[HSE06] orthorhombic LiCa₂AsO (space group Ima2): calculated minimum direct band gap = 1.95 eV
[HSE06] triclinic vanadium dioxide fluoride (space group P1): calculated minimum direct band gap = 3.16 eV